First-principles data

* intermetallic La₂MgAu₄Zn₃ (#115): DFT (r2SCAN) quadrupole coupling size (Mg) 3.16 MHz, highest NQR line (Mg) 0.947 MHz
* intermetallic LaMg₁₀Zn₂ (#69): DFT (r2SCAN) colour CIELAB (L*) 90, colour CIELAB (a*) 1, colour CIELAB (b*) 1, colour CIELAB (C*) 2
* yttrium palladium arsenide (YPd₄As₂) (#65): DFT (r2SCAN) states at the Fermi level per eV per atom of its element (Y 4d) 0.53, states at the Fermi level per eV per atom of its element (Pd 4d) 0.25, states at the Fermi level per eV per atom of its element (As 4s) 0.057, states at the Fermi level per eV per atom of its element (As 4p) 0.27
* yttrium indium sulfide (Y₈InS₄) (#87): r2SCAN+rVV10 elastic constant (C16) 11.3 GPa
* intermetallic MnBe (#221): DFT-PBEsol volume 9.6 Å³/atom
* CsSrVO4 (P21/m): hybrid DFT (HSE06) computed band gap 5.67 eV
* ZnI₂O₆ (#4): DFT (r2SCAN) largest shear thickness coupling k2 27.6 %, largest clamped film e31f 0.35 C/m², largest harvesting figure 1.3 GPa
* Np₂CuLiO₂Te₂ (#115): DFT (r2SCAN) hole mass (in the ab plane) 4.7 m_e
* LiAgTeCl6 (P-31c): r2SCAN+rVV10 energy above hull 13 meV/atom, cohesive energy 2.74 eV/atom, density 3.53 g/cm³, formation energy with spin-orbit coupling -1.048 eV/atom
* lithium lead oxide (Li₄PbO₄) (#63), (112) facet, top layer Li, then 2 O: DFT (r2SCAN) surface energy 1.13 J/m2
* amorphous SiAlCaOx (Si:Al:Ca = 64:31:5): r2SCAN with HSE06's shift (remark: a learned potential made the glass) computed Tauc gap 6.662 eV, refractive index at 633 nm 1.500
* rubidium iron telluride (RbFe₃Te₃) (#11), (001) facet: DFT (r2SCAN) work function 3.50 eV
* CaNb₂O₄(010) [Pbcm] on a cuprous oxide (111) [Pn3̄m] substrate: r2SCAN+rVV10 work of separation 1.08 J/m², shortest distance across 2.30 Å
* iron cobalt gallium silicide (Fe₂Co₄GaSi) (#166): DFT (r2SCAN) electrons per atom (filled shells, Ga 4p) 2.8, band centre from the Fermi level (filled shells, Ga 4p) -4.25 eV, electrons per atom (filled shells, Si 3p) 3.3, band centre from the Fermi level (filled shells, Si 3p) -4.90 eV
* intermetallic La₂CuGa (#25): mBEEF density of states within about 0.2 eV of the Fermi level 0.697 states/eV per atom, mean Fermi velocity 3.186 10⁵ m/s
* crystalline HfAlC2 on amorphous ZrO2 with 7 O/nm² between them: r2SCAN with HSE06 band edges (remark: a learned potential made the glass; doubtful) hole barrier 3.536 eV